{"compound": "Ga7AlN8", "space_group": "#156", "method": "GFN1-xTB (tight binding)", "unit cell volume [Å³]": 206.1, "number of formula units Z": 1}
{"compound": "YFe2Ge2", "space_group": "#139", "method": "DFT (r2SCAN)", "unit cell volume [Å³]": 167.1, "number of atoms in the cell": 10}
{"compound": "ZnSe", "space_group": "#194", "method": "r2SCAN+D3(BJ)", "unit cell volume [Å³]": 74.41, "number of formula units Z": 2}
{"compound": "Ca7MgSi4", "space_group": "P-43m", "method": "DFT-PBEsol", "unit cell volume [Å³]": 343.7, "number of formula units Z": 1}
{"compound": "Pb3Sn2S2Te3", "space_group": "#5", "method": "MACE-MPA-0 (machine-learned potential)", "unit cell volume [Å³]": 626.4, "number of formula units Z": 2}
{"compound": "Ag4HfTe3S", "space_group": "#8", "method": "DFT-PBEsol", "cell volume V [Å³]": 487.3, "number of formula units Z": 2, "volume per atom [Å³]": 27.07}
{"compound": "Al2Sn3SiO11", "space_group": "#1", "method": "rVV10", "unit-cell volume [Å³]": 250.5, "number of atoms in the cell": 17, "volume per atom [Å³]": 14.74}
{"compound": "Ca3AsN", "space_group": "#221", "method": "DFT (r2SCAN)", "cell volume V [Å³]": 106.4, "number of atoms in the cell": 5}